First-principles data

K10Sn(PO4)4 in P1, No. 1, gap: G0W0 by the Bethe-Salpeter equation (on r2SCAN's bands, from G0W0's gap) -> calculated E_opt (lowest bright exciton, QP gap from G0W0) 5.66 eV
AlAuF6 in R-3, No. 148 by SevenNet-l3i5 (machine-learned potential) -> E_form -2.20 eV atom⁻¹
TiPt2Ga in P6_3/mmc, No. 194 by PBEsol+DMFT -> max. long-lived d moment (PM state) 0.099 μ_B, largest instantaneous d-shell moment m_inst 1.577 μ_B, quasiparticle mass enhancement 1/Z 1.103
NiPd3Si4 in P21/m by r2SCAN -> shear elastic modulus 70 GPa, tensile modulus 184 GPa
amorphous Sb39Ag5Se56 by r2SCAN+rVV10 (remark: a learned potential made the glass; its conductivities tend to be high) -> glass-limit thermal conductivity at 300 K from Cahill's formula 0.26 W/(m·K), Cahill minimum lattice thermal conductivity κ_min at high temperature 0.26 W/(m·K), longitudinal acoustic (LA) sound velocity vLA 2.26 km/s, transverse sound velocity 1.15 km/s
tetragonal BiOF(001) with an orthorhombic Gd3GaO6(110) overlayer by r2SCAN+rVV10 -> work of separation 0.83 J m⁻², shortest interatomic distance across the interface 2.25 Å, interface dipole -0.58 eV
BiSnBS4 in P2_1, No. 4, H_i center, growth conditions giving the lowest defect formation energy by r2SCAN+rVV10 with HSE06 band edges -> defect formation energy of the +1 charge state for EF at the valence band edge 0.13 eV, defect formation energy of the 0 charge state for EF at the valence band edge 1.85 eV, defect formation energy of the -1 charge state for EF at the valence band edge 2.40 eV
Sr2Ni2As2N in C2/m, No. 12 by r2SCAN -> electric field gradient Vzz at Sr -2.90 ×10²¹ V/m², η of the EFG at Sr 0.93, size of the Sr NMR quadrupolar coupling CQ 21.4 MHz, highest NQR transition frequency for Sr 3.30 MHz, electric field gradient Vzz at Ni -2.14 ×10²¹ V/m², η of the EFG at Ni 0.71